Computed values

Within r2SCAN, LaMg3Rh8 (R3m) is found to have an absorptive part of the interband relative permittivity at 0.5 eV of 77, an absorptive part of the interband relative permittivity at 0.75 eV of 64, an absorptive part of the interband relative permittivity at 1 eV of 61, an absorptive part of the interband relative permittivity at 1.25 eV of 54, an absorptive part of the interband relative permittivity at 1.5 eV of 44 and an absorptive part of the interband relative permittivity at 2 eV of 20.
Yb4Mg4Fe3H22 (P-43m, #215) was studied in HSE06, where its calculated Eg^dir equals 1.92 eV, its calculated E_gap with SO coupling equals 1.35 eV and its calculated SOC-corrected minimum direct gap equals 1.35 eV.
Within r2SCAN with HSE06 band edges, a vacant bismuth site (VBi) in alpha-Bi2O3 (4e (0.02, 0.18, 0.36)) (remark: further charges may be stable) is found to have a ZPL of the conduction-band-to-defect transition (initial charge state -1) of 2.38 eV, a dFC (electron capture, initial charge state -1) of 1.07 eV, an average phonon energy for electron capture in charge state -1 of 56 meV, a classical barrier height Eb for radiationless electron capture at defect charge -1 of 0.40 eV, a luminescence peak if a centre of charge -1 captures an electron radiatively of 1.31 eV and a PL FWHM (300 K, electron capture, initial charge -1) of 0.65 eV.
A (011)-oriented surface of Mo2N (Pmmn, #59) (terminated by N (out of MoN), with Mo (out of MoN) and Mo beneath) was studied in r2SCAN, where its work function equals 5.12 eV. Experiment gives Mo2N (phase not stated) a work function of 5.33 eV.